According to r2SCAN+rVV10, CuGeTe4 (C2/m) has a density of electronic states at ε_F of 0.55 per eV per atom.
At the DFT (r2SCAN) level, CuHg3S4 (Pmn21) shows a density of electronic states at ε_F of 0.44 per eV per atom.
According to DFT (r2SCAN), HfNb6Mo2 (C2/m) has a density of electronic states at ε_F of 1.07 per eV per atom.
At the DFT (r2SCAN) level, Y2RhGe (P21/m) shows a density of electronic states at ε_F of 0.63 per eV per atom.
At the r2SCAN+rVV10 level, Y4SiTe2S (P2/m) shows a density of electronic states at ε_F of 0.36 per eV per atom.
According to DFT (r2SCAN), Cu2AgZn2Ga2 (C2/m) has a density of electronic states at ε_F of 0.25 per eV per atom.
At the DFT (r2SCAN) level, Ca2Pd4Ga3Sn (P-4m2) shows a density of electronic states at ε_F of 0.47 per eV per atom.
According to r2SCAN+rVV10, Sr6IrAu (C2/m) has a density of electronic states at ε_F of 0.67 per eV per atom.
According to DFT (r2SCAN), Au3AlSn2 (Pm) has a density of electronic states at ε_F of 0.40 per eV per atom.
According to DFT (r2SCAN), Ni8In2As (P4/mmm) has a density of electronic states at ε_F of 0.63 per eV per atom.
According to DFT (r2SCAN), Fe3Ni (P2/m) has a density of electronic states at ε_F of 0.59 per eV per atom.
At the DFT (r2SCAN) level, Zr2ZnN (R-3m) shows a density of electronic states at ε_F of 0.44 per eV per atom.